First-principles data

Compound & Space group & Method & Remark & Result \\
\hline
ScTiCu & Cmmm & DFT-r2SCAN & doubtful & cell volume (Z = 4) 207.2 Å³ \\
Al4SiC4 & P63mc & r2SCAN+rVV10 & - & cell volume 201.1 Å³; number of formula units Z 2; volume per atom 11.17 Å³ \\